DFT results

crystal & space group & theory & remark & conduction-band effective mass [m_e] \\
\hline
C34H20F4O2 & P-1, #2 & r2SCAN+rVV10 & - & 4.80 \\
Ba3Sn2GeF18 & R32, #155 & vdW-DF2 & - & 0.71 \\
KTlZn2As2 & P-3m1, #164 & vdW-DF-cx & doubtful: the gap is so narrow that the bands may be inverted & 0.04 \\
vacancy-ordered double perovskite Cs2SnCl6 & Fm-3m & LAK & - & 0.55 \\